We ran HSE06 on the Zr-Pb compound ZrPb (Cmcm, #63) (remark: doubtful) and found that its mean carrier speed at the Fermi energy is 3.777 10⁵ m/s.
We ran r2SCAN on the Ca-Ag-Au compound CaAg<sub>4</sub>Au<sub>4</sub> (I4/mmm, #139) and found that its bare Drude plasma energy is 6.39 eV, its smallest eigenvalue of the unscreened plasma frequency tensor is 5.58 eV, its −Re(ε)/Im(ε) at a wavelength of 633 nm is 1.4, its total solar absorptance of an opaque surface is 25 %, its luminous transmittance T<sub>lum</sub> for a 10 nm thin film is 41 % and its spectral width of the hyperbolic regime is 0.00 eV.
We ran r2SCAN+rVV10 on K5CuO2S (P4/mmm) and found that its mean Bader atomic volume of potassium is 21.9 Å3, its mean Bader atomic volume of copper is 30.8 Å3, its mean Bader atomic volume of oxygen is 17.0 Å3 and its mean Bader atomic volume of sulfur is 46.1 Å3.
When ruthenium aluminum silicide (Ru<sub>2</sub>AlSi) (Fm-3m, #225) is calculated with r2SCAN, the average net Bader charge per Ru atom is -1.42 e, the average net Bader charge per Al atom is 2.21 e and the average net Bader charge per Si atom is 0.63 e.
When the Mo-Pd-Ag compound Mo<sub>2</sub>Pd<sub>6</sub>Ag (P-6m2, #187) is calculated with r2SCAN, the CIE 1976 lightness is 83, the redness (a*) is 0.00, the b* value is 0.00 and the CIELAB chroma is 1.
We ran r2SCAN on Li<sub>3</sub>Sc(BO<sub>3</sub>)<sub>2</sub> (P2<sub>1</sub>/c, #14) and found that its ε(0) is 9.5.
When Yb3Ge5 (P-62m) is calculated with r2SCAN, the G is 47.4 GPa, the tensile modulus is 112 GPa, the Poisson's ratio (μ) is 0.18, the density is 8.56 g/cm³, the inverse volume compressibility is 58.6 GPa and the universal anisotropy factor A<sub>U</sub> is 0.03. Experimentally, it has a density of 8.77 g/cm³ (Th3Pd5 type, X-ray diffraction).
We ran r2SCAN on CrZr<sub>31</sub>O<sub>15</sub>N<sub>33</sub> (P1, #1) and found that its G is 96 GPa and its tensile modulus is 250 GPa.
When Sc4Co3Pt (Pmmm) is calculated with r2SCAN, the largest atomic magnetic moment is 1.31 Bohr magnetons, the volume magnetization μ<sub>0M</sub> is 0.10 T, the spin polarization ratio at the Fermi energy (absolute value) is 44 % and the min(E<sub>non</sub>-FM) − E<sub>FM</sub> is 32 meV per magnetic atom.
We ran r2SCAN on titanium ruthenium antimonide (Ti<sub>2</sub>Ru<sub>3</sub>Sb<sub>2</sub>) (R3m, #160) (T = 600 K) and found that its upper cut-off frequency enclosing 50% of the integrated spectral thermal conductivity κ(ω) for 100 nm grains is 91 cm⁻¹ and its upper cut-off frequency enclosing 90% of the integrated spectral thermal conductivity κ(ω) for 100 nm grains is 190 cm⁻¹.
We ran r2SCAN on the (010) facet of Mg-Y-Cu compound Mg<sub>2</sub>Y<sub>2</sub>Cu (Ibam, #72) (thickness t = 13.5 Å) and found that its E<sub>vac</sub> − E<sub>F</sub> is 2.91 eV.
When Li<sub>2</sub>SbBS<sub>4</sub> (Pmn2<sub>1</sub>, #31) is calculated with HSE06, the theoretical electronic band gap is 1.78 eV.
We ran EAM (force field) on the Pt-Cu compound PtCu<sub>5</sub> (P-62m, #189) and found that its G<sub>VRH</sub> is 53.76 GPa, its Hill Young's modulus E<sub>H</sub> is 143.4 GPa, its elastic stiffness constant C<sub>11</sub> is 236.7 GPa, its elastic stiffness constant C<sub>12</sub> is 129.6 GPa, its elastic stiffness constant C<sub>13</sub> is 78.69 GPa and its elastic stiffness constant C<sub>33</sub> is 253.4 GPa.
We ran PBEsol on AlCo2 (Fd-3m) and found that its density of states within about 0.2 eV of the Fermi energy is 1.311 states/eV per atom, its spin polarisation of the electronic states near the Fermi level is -49.99 % and its largest on-site spin moment is 1.188 Bohr magnetons.
When the 119Sn Mössbauer effect in actinium zinc tin hydride (AcZnSnH) (P3m1, #156) is calculated with r2SCAN, the Sn Mössbauer isomer shift with respect to CaSnO<sub>3</sub> or SnO<sub>2</sub> is 1.69 mm/s, the Sn Mössbauer ΔE<sub>Q</sub> is 0.57 mm/s, the main component V<sub>zz</sub> of the EFG tensor at Sn is -6.86 ×10²¹ V/m² and the asymmetry parameter η of the Sn EFG tensor is 0.00.
When BePbN2 (I-42d) (on the lattice of BeGeN2) is calculated with r2SCAN, the theoretical minimum direct energy gap is 0.820 eV.
When calcium bismuth indium telluride (CaBiIn<sub>2</sub>Te<sub>4</sub>) (P2/m, #10) is calculated with r2SCAN+rVV10, the volume is 31.9 Å³ per atom.
When n-type carriers in Sr<sub>6</sub>TeSe<sub>5</sub> (C2/m, #12) is calculated with HSE06 with spin–orbit coupling, the S (900 K, doping 1e+18 cm⁻³) is -625 μV/K, the S (900 K, doping 1e+19 cm⁻³) is -428 μV/K, the S (900 K, doping 1e+20 cm⁻³) is -234 μV/K and the S (900 K, doping 1e+21 cm⁻³) is -77 μV/K.
We ran r2SCAN on La3Zn2Ge4 (C2/m) and found that its d<sub>NN</sub>(Zn–Ge) is 2.42 Å, its d<sub>NN</sub>(La–Zn) is 3.22 Å and its d<sub>NN</sub>(La–Ge) is 3.25 Å.
When vanadium monohydride (VH) (Cccm, #66) is calculated with PBEsol, the polycrystalline shear wave velocity is 3.490 km s⁻¹ and the Debye temperature from elastic constants is 590.9 K.
We ran r2SCAN+rVV10 on gold niobium sulfide (AuNb<sub>2</sub>S<sub>4</sub>) (P3m1, #156) and found that its n(Au 5d) per atom summed over filled states is 9.6, its gold 5d band centre (filled states only, Fermi level at zero) is -3.83 eV, its n(Nb 4d) per atom summed over filled states is 4.1, its niobium 4d band centre (filled states only, Fermi level at zero) is -3.08 eV, its n(S 3p) per atom summed over filled states is 4.4 and its sulfur 3p band centre (filled states only, Fermi level at zero) is -3.76 eV.
When beta-silver gallate (+3.6% shear deformation between [001] and [010]) is calculated with HSE06, the theoretical minimum direct energy gap is 1.933 eV, the median optical transition energy is 9.708 eV, the total energy per atom referenced to zero strain is 1.680 meV per atom and the shear stress σ<sub>s</sub> is 1.083 GPa. Experimentally, unstrained AgGaO2 (β, cristobalite structure, Pna21) has a band gap of 2.18 eV.
We ran r2SCAN on ferruccite (sodium borofluoride) (Cmcm, #63) and found that its hull distance is 0.0 meV per atom, its cohesive energy is 4.98 eV atom⁻¹ and its density is 2.62 g/cm³. Experiment gives it a density of 2.496 g/cm³ (ferruccite).
We ran r2SCAN+rVV10 on NdCoSi (P4/nmm) and found that its density is 6.83 g/cm³, its decomposition energy ΔE<sub>d</sub> (compound minus competing phases) is -58 meV per atom and its D(E<sub>F</sub>) is 0.32 per eV per atom.